First-principles data

Formula & Space group & Theory & ρc_v (PBEsol, harmonic, 298 K) [MJ/(m³·K)] \\
\hline
Cu₂MnNiO₆ & R3, rhombohedral & derived from our DFT code (r²SCAN+U) and from harmonic phonons (PBEsol) & 3.42 \\
Li₂O₂Tb & I4/mmm, tetragonal & derived from VASP (r²SCAN) and from harmonic phonons (PBEsol) & 3.21 \\